DFT results

Zr2MoN3 (space group Cmcm)
functional: r2SCAN
cell volume V (Z = 4): 270.5 Å³

HfPtSi (space group Pnma)
functional: PET-OMat-S (machine-learned potential)
cell volume: 194.4 Å³
number of formula units Z: 4